DFT results

Hg1 Mg4 Se2 Te3 (Imm2, no. 44) by r²SCAN => calculated E$_g$ (direct) 1.625 eV
La4Ag3Zn2 (P-3m1) by r²SCAN => interband ε$_2$ at 3 eV 8.0, interband ε$_2$ at 5 eV 4.9
orthorhombic lutetium molybdate by r²SCAN => K/μ 1.64, longitudinal wave velocity 3.74 km s⁻¹, transverse elastic wave velocity v$_t$ 2.17 km s⁻¹, Debye sound velocity v$_D$ 2.41 km s⁻¹, Debye temperature 264 K, glass limit of κ$_{lat}$ 0.61 W/m·K
scandium aluminum antimonide Sc$_{10}$Al$_3$Sb$_3$ (P-62m, no. 189) by r²SCAN => Curie temperature T$_C$ 18 K, mean-field ordering temperature 27 K, paramagnetic Curie–Weiss temperature 27 K, magnon bandwidth W 78 meV
yttrium tungsten boride Y$_3$WB$_7$ (Cmcm, no. 63) by HSE06 with spin–orbit coupling => intrinsic carrier density at room temperature 2e+20 cm^-3, intrinsic carrier density at 600 K 3.3e+20 cm^-3, intrinsic carrier density at 900 K 5.2e+20 cm^-3
intermetallic TiNb$_2$In (P4/mmm, no. 123) by r²SCAN (remark: elastically unstable) => elastic constant C$_{11}$ 151 GPa, elastic constant C$_{12}$ 199 GPa, elastic constant C$_{13}$ 89.9 GPa, elastic constant C$_{33}$ 247 GPa, elastic constant C$_{44}$ 70.2 GPa, elastic constant C$_{66}$ 114 GPa
zinc manganese fluoride ZnMnF$_4$ (Pnc2, no. 30) by r2SCAN+U => modulus of rigidity (G) 29.0 GPa, E 78.9 GPa, Poisson's coefficient ν 0.36, volumetric mass density 4.48 g/cm3, incompressibility K 94.0 GPa, universal anisotropic index 0.73
intermetallic Ba$_2$SrBi$_2$ (Cmc2$_1$, no. 36) by HSE06 with spin–orbit coupling => S$_a$ (undoped, 600 K) -423 μV K⁻¹, S$_a$ (undoped, 900 K) -339 μV K⁻¹, intrinsic b-axis thermopower at 600 K -654 μV K⁻¹, intrinsic b-axis thermopower at 900 K -480 μV K⁻¹, c-axis Seebeck coefficient α$_c$ (undoped, T = 900 K) -164 μV K⁻¹
Na4LaCe3S8 (R-3m) by r2SCAN shifted to the HSE06 gap => real part of the refractive index at 589 nm with the electric field perpendicular to c 2.17, refractive index n in the crystallographic c direction at λ = 589 nm 2.04
A15 V$_3$Ge (Pm-3n, no. 223) by PBEsol => modulus of rigidity (G) 49 GPa, E 135 GPa
barium indium gallium oxide Ba$_2$InGaO$_5$ (Imma, no. 74), interstitial H by HSE06 => charge-state transition level (+1/−1) referenced to the VBM 2.45 eV, charge-state transition level (+1/−1) under the CBM 0.46 eV
Bi6 O15 P2 Zn1 (C2, no. 5), native O interstitial, in the growth limit that most favours this defect by r2SCAN with HSE06 band edges => midgap formation energy 1.43 eV
F1 Li2 Ni1 O2 (C2/m, no. 12) by r2SCAN+U (remark: without scattering by spins) => κ$_L$ along a at room temperature (BTE, r2SCAN+U) 7.85 W/m·K, κ$_{lat}$,b (300 K, BTE, r²SCAN+U) 13.95 W/m·K, lattice thermal conductivity along the c axis at room temperature (BTE, r2SCAN+U) 2.67 W/m·K, largest eigenvalue of κ$_{lat}$ (r2SCAN+U, phonon BTE, T = 300 K) 13.95 W/m·K, average lattice thermal conductivity of the isotopically pure crystal at room temperature (BTE, r2SCAN+U) 8.27 W/m·K
BiCrO3 (C2/c) by r2SCAN+U => highest lattice vibrational frequency 693 cm-1, phonon band center 328 cm-1, first-moment Debye temperature 629 K, maximum phonon gap 28 cm-1, zero-point energy 61.0 meV/atom, specific heat at constant volume at 298 K 0.319 J/g·K
intermetallic LaAu$_3$Al$_2$ (Cmcm, no. 63) by r²SCAN => EFG tensor eigenvalue V$_{zz}$ for La 3.77 ×10²¹ V/m², η$_Q$(La) 0.89, modulus of the lanthanum nuclear quadrupole coupling e²Qq/h 18.8 MHz, highest-frequency La NQR line 3.69 MHz, EFG tensor eigenvalue V$_{zz}$ for Al 1.55 ×10²¹ V/m², η$_Q$(Al) 0.62
LaYRhZn (F-43m) by r²SCAN => λ at the reflectance dip 580 nm, reflectance at the dip minimum 35 %